Formula; Space group; Functional; Logarithmic derivative of the magnetic moment with respect to volume; Hydrostatic bulk modulus [GPa]
WCr3Ir4; I4/mmm; DFT (r2SCAN); 1.85; 238